First-principles data

PET-OMAD-S (machine-learned potential) gives HKS [R3m, #160] a volume of the unit cell (hexagonal axes, Z = 3) of 200.6 Å³.

PET-OMAD-S (machine-learned potential) gives L12 Ni3Si a volume of the conventional unit cell (Z = 1) of 41.49 Å³.